DyIr2Si2 in P4/nmm by r2SCAN → energy width ΔE of the hyperbolic window 0.00 eV, avg. Im ε_inter for λ from 800 to 2500 nm 31
SrLa2Si6 in P6/mmm by r2SCAN → energy width ΔE of the hyperbolic window 0.00 eV, avg. Im ε_inter for λ from 800 to 2500 nm 39
Hf-Rh-Ga compound Hf4RhGa3 in Pmm2 by r2SCAN → energy width ΔE of the hyperbolic window 0.00 eV, avg. Im ε_inter for λ from 800 to 2500 nm 44
Sc-Mg-Zr compound Sc3MgZr2 in P4/mmm by r2SCAN → energy width ΔE of the hyperbolic window 0.00 eV, avg. Im ε_inter for λ from 800 to 2500 nm 43